We ran PBE0 on a complex of Hf on the La site and Ge on the La site in A-type lanthana and found that its binding energy Eb for Ge_{La}• + Hf_{La}• -> (Ge_{La}–Hf_{La})•• (positive means attraction) is 0.33 eV.
We ran r²SCAN + SOC on holes in SrTeO3 (space group P21/c) (remark: The holes are so heavy that they may hop rather than move in bands, which the calculation assumes) and found that its thermopower S with 1e+18 carriers/cm³ at 600 K is 805 μV K⁻¹, its thermopower S with 1e+19 carriers/cm³ at 600 K is 607 μV K⁻¹, its thermopower S with 1e+20 carriers/cm³ at 600 K is 408 μV K⁻¹ and its thermopower S with 1e+21 carriers/cm³ at 600 K is 207 μV K⁻¹.
When MnCrN2 (space group P63/mmc) is calculated with r²SCAN, the Fermi-level density of states is 0.24 per eV per atom.
When Ag6Al (space group C2/m) is calculated with HSE06, the average DOS within approximately ±0.2 eV of the Fermi level is 0.241 states/eV per atom.
We ran HSE06 + SOC on electron transport in BaGaGeH (space group P3m1) and found that its maximum S²σ/τ at room temperature is 16 ×10¹⁰ W/(m K² s), its maximum S²σ/τ at 600 K is 46 ×10¹⁰ W/(m K² s) and its maximum S²σ/τ at 900 K is 79 ×10¹⁰ W/(m K² s).
We ran r²SCAN on Be2CdZn3Se6 (space group P3m1) and found that its E_form is -0.80 eV atom⁻¹.
We ran r²SCAN+rVV10 on Ba2ZnGeO (space group P21/m) and found that its barium 5p occupation number per atom is 5.9, its mean energy of the filled barium 5p states measured from the valence band edge is -13.64 eV, its zinc 3d occupation number per atom is 9.9, its mean energy of the filled zinc 3d states measured from the valence band edge is -7.25 eV, its germanium 4s occupation number per atom is 1.7 and its mean energy of the filled germanium 4s states measured from the valence band edge is -7.73 eV.
When Pd2Pt (space group I4/mmm) is calculated with r²SCAN, the ρλ along the worst axis is 6.00 ×10⁻¹⁶ Ω m² and the spin polarisation of the current is -10 %.